DFT results

Compound	Symmetry	System	Method	Electronic heat capacity coefficient γ [mJ/(mol K²)]
cubic NiSi$_{2}$	Fm$\bar{3}$m	+6.75% shear strain between [110] and [001]	PBEsol+DMFT	2.265
Hf3Nb3Pt2	Pmm2	-	PBEsol+DMFT	13.368